Computed values

r²SCAN+rVV10 predicts that MgC2S2O6F6 (R-3) has a volume of 12.6 Å³ per atom. r²SCAN+rVV10 shifted to the HSE06 gap predicts that C26H20B2Br2N4O4 (P-1) has a calculated onset above band gap of 0.04 eV, an onset of direct absorption at 10 per μm of 2.86 eV, a direct absorption at 589 nm of 1.1 per μm and an efficiency of an ideal solar cell 0.5 μm thick by direct absorption of 21.8 %. DFT-r2SCAN predicts that Ir4CoSc5 (P4/mmm) has a field gradient Vzz (Co) of 1.65 ×10²¹ V/m², a field gradient's asymmetry (Co) of 0.00, a quadrupole coupling size (Co) of 16.8 MHz and a highest NQR line (Co) of 3.59 MHz. DFT-PBEsol gives BaY3InSi2 (Pmmn) an energy of formation of -0.68 eV per atom. DFT-r2SCAN predicts that the (01-12) face of MgBaO2 (P3121) has a surface energy of 1.08 J/m². DFT-r2SCAN gives Cu4Pd5V (Pmma) a field gradient Vzz (V) of 1.97 ×10²¹ V/m², a field gradient's asymmetry (V) of 0.34, a quadrupole coupling size (V) of 2.47 MHz and a highest NQR line (V) of 0.524 MHz. DFT-r2SCAN gives Pt5YSi2 (Immm) a plasma frequency of 3.56 eV, a rms Fermi velocity of 4.59 ×10⁵ m/s, a resistivity times mean free path of 19.8 ×10⁻¹⁶ Ω m², a lowest plasma frequency of 3.10 eV, a highest plasma frequency of 3.90 eV and a resistivity times mean free path along best axis of 14.7 ×10⁻¹⁶ Ω m². DFT-HSE06 gives MnAgNa2Br6 (P1) a calculated band gap of 0.00 eV. r²SCAN with HSE06 band edges predicts that Sb_Sn in ditin(II) oxide sulfate (P-421c) (Wyck. 8e, frac. coords 0.01 0.16 0.13, defect's lowest-energy growth limit) (remark: further charges may be stable) has a formation energy with Fermi level at valence band top (charge +1) of -2.06 eV and a formation energy with Fermi level at valence band top (charge -1) of 4.08 eV. DFT-r2SCAN predicts that MgIn2GaSn2 (Ibam) has a reflectance (450 nm) of 77 %, a reflectance (550 nm) of 77 %, a reflectance (633 nm) of 77 % and a reflectance (650 nm) of 78 %. r²SCAN+rVV10 gives NH4SbO2 (P21/c) a distance to the next valence band of 0.01 eV. DFT-r2SCAN predicts that Al2In4NSbAs4 (Pm) has a lowest optical phonon at the zone centre (negative if imaginary) of 35.83 cm⁻¹. r²SCAN with spin–orbit coupling gives electrons in ZnSr2Ge2O7 (P-421m) a Seebeck coefficient at 600 K (doping 1e+18 per cm³) of -466 μV/K, a Seebeck coefficient at 600 K (doping 1e+19 per cm³) of -272 μV/K and a Seebeck coefficient at 600 K (doping 1e+20 per cm³) of -106 μV/K. r²SCAN+rVV10 gives C18H8F6N2 (P21/c) an energy above hull of 329 meV/atom, a cohesive energy of 5.40 eV/atom and a density of 1.72 g/cm³. DFT-r2SCAN gives Ti5In (Cmmm) a largest spin moment within a sphere of 1.15 μB. PET-OMAD-S (machine-learned potential) predicts that AlAgPdHf (F-43m) has a lowest optical phonon at the zone centre (negative if imaginary) of 96.35 cm⁻¹.